{"formula": "GeSi4", "sg": "Pnma", "xc": "HSE06+D3", "net spin moment [μ_B/atom]": 0.00}
{"formula": "MgTi2V", "sg": "P4/mmm", "xc": "DFT (r2SCAN)", "L*": 77, "CIELAB a* (+ red, − green)": 1, "CIELAB b* (+ yellow, − blue)": -2, "C* value in CIELAB color space": 2}
{"formula": "CuCd2AlS4", "sg": "I-4", "case": "on the lattice of CuHg2AlS4", "xc": "DFT (PBEsol)", "lowest zone-center optical phonon frequency (negative if imaginary) [cm^-1]": 62.24}
{"formula": "CdH2Cl2", "sg": "C2/m", "xc": "r2SCAN+rVV10", "in-plane electron mass [m_e]": 0.48, "DOS effective mass m_d* of the conduction band [m_e]": 0.67, "effective density of states at the conduction band edge at 300 K [per cm³]": 1.4e+19, "energy offset of the second conduction band from the first [eV]": 2.14, "m_h* [m_e]": 3.8, "hole eff. mass (in-plane) [m_e]": 2.6}
{"formula": "CrAg8", "sg": "I4/mmm", "case": "neutral Ag vacancy (next to 10 Ag and 2 Cr), 27-atom cell", "xc": "DFT-LDA", "remark": "doubtful", "spin polarization P close to the Fermi level [%]": -0.93}
{"formula": "LaCoSn", "sg": "P4/nmm", "xc": "DFT (r2SCAN)", "density of states N(E) averaged over approximately E_F ± 0.2 eV [states/eV per atom]": 0.464, "spin polarization P close to the Fermi level [%]": -25.16, "largest on-site spin moment [μB]": 1.778}
{"formula": "Cs4TeHI", "sg": "I4mm", "xc": "MS1", "electron effective mass [m_e]": 0.42}
{"formula": "Ag2WS4", "sg": "P-42m", "case": "calculated at 300 K", "xc": "r2SCAN+rVV10", "phonon frequency below which 50% of the heat is carried for a grain size of 100 nm [cm^-1]": 31, "phonon frequency below which 90% of the heat is carried for a grain size of 100 nm [cm^-1]": 94}
{"formula": "In2SnS5", "sg": "P1", "xc": "PBEsol+D3", "remark": "doubtful: it includes the strain energy of another functional's geometry", "ΔE_f [eV per atom]": -0.44}
{"formula": "HfTaMnRu", "sg": "P4mm", "xc": "DFT (r2SCAN)", "volume-normalized absorption cross section of a small nanosphere in water (400–700 nm) [μm²/μm³]": 7.2, "volume-normalized absorption cross section of a small nanosphere in water (700–1350 nm) [μm²/μm³]": 3.5}
{"formula": "ScMg2Zn3", "sg": "P-3m1", "xc": "DFT (r2SCAN)", "volume-normalized absorption cross section of a small nanosphere in water (400–700 nm) [μm²/μm³]": 15, "volume-normalized absorption cross section of a small nanosphere in water (700–1350 nm) [μm²/μm³]": 3.9}
{"formula": "MgZnO2", "sg": "Pmc21", "case": "at 300 K", "xc": "DFT (r2SCAN)", "κ_lat [W/(m K)]": 33, "lattice contribution to thermal conductivity in the isotopically pure limit [W/(m K)]": 35, "κ_lat (grain size 100 nm) [W/(m K)]": 16, "lattice contribution to the thermal diffusivity [mm²/s]": 12, "isochoric heat capacity per unit volume [MJ/(m³ K)]": 2.68, "heat-capacity-weighted anharmonic linewidth (% of frequency)": 0.83}
{"formula": "Hf2TiSnC4", "sg": "P3m1", "xc": "DFT (r2SCAN)", "ΔE_f [eV per atom]": -0.20}
{"formula": "RbLiGd2S4", "sg": "Cmcm", "xc": "DFT (r2SCAN)", "net spin moment [μ_B/atom]": 0.00}
{"formula": "Rb4K3O2I3", "sg": "Immm", "xc": "r2SCAN+rVV10", "ΔE_f [eV per atom]": -1.47}
{"formula": "ordered Ge0.5Si0.5", "sg": "C2/m", "xc": "DFT (r2SCAN)", "Ge RMS displacement per axis at 0 K [Å]": 0.041, "Si RMS displacement per axis at 0 K [Å]": 0.048}